Calculated properties

Sc3InS6 [R3] | r2SCAN | specific heat at constant volume at 298 K 0.512 J/(g K)
NpTiI6 [P-31m] | r2SCAN+U+rVV10 | hole effective mass in the ab plane 33 m0 | hole effective mass along c 0.72 m0
La7Rh5 [C2/m] | r2SCAN | N_5d(EF) of La in states/(eV·La atom) 0.68 | N_4f(EF) of La in states/(eV·La atom) 0.063 | N_4d(EF) of Rh in states/(eV·Rh atom) 0.13
C16H17NO [Pc] | r2SCAN+rVV10 | energy above the convex hull 124 meV per atom | cohesive energy per atom 5.00 eV/atom | ρ_calc 1.31 g/cc
Ti6FeRh [I4/mmm] | r2SCAN | bare Drude plasma energy 3.71 eV | minimum principal-axis bare plasma energy ħω_p,min 2.87 eV | position of the lowest plasmon resonance 15.98 eV | solar energy absorption of an opaque layer 40 % | luminous transmittance T_lum for a 10 nm thin film 19 % | spectral extent of optical hyperbolicity 0.00 eV
potassium tetracyanomercurate [Fd-3m] | BLYP | C33 19.3 GPa | C44 3.1 GPa | C66 3.1 GPa
tetragonal W5Si3(101) on a cubic NdCd(111) substrate | r2SCAN+rVV10 | separation work 3.12 J/m2 | d_min (film–substrate) 2.74 angstrom | Φ(W5Si3) − Φ(NdCd) 2.08 eV
Yb2Au [Pnma] | r2SCAN | resistivity × MFP, worst axis 32.6 ×10⁻¹⁶ Ω m²
Ca3Al2O6 [R-3], carriers: electrons | HSE06 | me* (HSE06, lightest direction) 0.45 m0 | HSE06 electron effective mass along the heaviest direction 0.47 m0 | assured conduction-band density of states effective mass at the HSE06 level 0.45 m0 | electron Fermi-surface complexity factor calculated with the HSE06 hybrid functional 1 | assured HSE06 conduction-band complexity factor 1 | minimum same-k energy spacing from the lowest conduction band to the next near the conduction band minimum in HSE06 1.42 eV
Ba2AgOsO6 [I4/m] | r2SCAN | electron density-of-states effective mass 5.0 m0 | CB effective density of states at 300 K 2.8e+20 per cm³ | separation between the lowest conduction band and the next one of the same spin 0.02 eV | valence-band hole effective mass 11 m0 | DOS effective mass m*_DOS (holes) 11 m0 | NV (300 K) 9e+20 per cm³
SrCu2SiSe4 [I222], electrons | HSE06 + SOC | thermopower S with 1e+18 carriers/cm³ at 300 K -368 μV/K | thermopower S with 1e+19 carriers/cm³ at 300 K -181 μV/K | thermopower S with 1e+20 carriers/cm³ at 300 K -53 μV/K
Ni3O4 [Fd-3m] | r2SCAN+U | absorptive part ε2 of the complex permittivity for 633 nm light 7.3